crystal  symmetry  method  result
SnGe2SeTe2  P3m1  DFT-PBE  unit-cell volume 169.1 Å³; number of formula units Z 1; volume per atom 28.19 Å³
CeAgAl3  I4mm  DFT (r2SCAN)  unit-cell volume 205.9 Å³; number of formula units Z 2
Hf2Nb4B3C2  C2  DFT-PBE  unit-cell volume 293.0 Å³; number of formula units Z 2
In3GaAsN3  Pm  PET-MAD-S 1.6 (machine-learned potential)  unit-cell volume (Z = 2) 271.6 Å³
TbCo4B  P6/mmm  DFT (r2SCAN)  unit-cell volume (12 atoms) 147.5 Å³; volume per atom 12.29 Å³
TaW8  I4/mmm  DFT (r2SCAN)  unit-cell volume 290.2 Å³; number of atoms in the cell 18
TaW2  I4/mmm  rev-vdW-DF2  unit-cell volume (6 atoms) 98.80 Å³; volume per atom 16.47 Å³
LaCu9Al2  I41/amd  DFT (r2SCAN)  unit-cell volume 677.8 Å³; number of formula units Z 4; volume per atom 14.12 Å³
MgSn2S2Se  Immm  LAK  unit-cell volume 295.3 Å³; number of formula units Z 2
LaPt2SnSi  P4/nmm  DFT (r2SCAN)  unit-cell volume (10 atoms) 203.1 Å³; volume per atom 20.31 Å³
BaS  P63mc  PET-OMat-S (machine-learned potential)  unit-cell volume 319.3 Å³; number of formula units Z 4
Al2SiO5  Cmcm  SevenNet-l3i5 (machine-learned potential)  unit-cell volume 303.5 Å³; number of atoms in the cell 32; volume per atom 9.483 Å³
Mg4NiCu  I422  hybrid DFT (HSE06)  unit-cell volume (Z = 2) 210.8 Å³
La2PtGe3  Imm2  DFT-PBEsol  unit-cell volume (12 atoms) 270.4 Å³
Ga6AlTcSi8O28  P1  DFT (r2SCAN)  unit-cell volume 485.8 Å³; number of atoms in the cell 44
TeSe2  P-3m1  r2SCAN+D4  unit-cell volume (3 atoms) 83.01 Å³